DFT results

DFT (r2SCAN) gives a dilute In solute in CoB in Pnma a solution energy of In of 4.31 eV, an E$_{sol}$(In) at the solubility limit of 4.31 eV and a change in supercell volume due to one In atom of 10.7 Å3.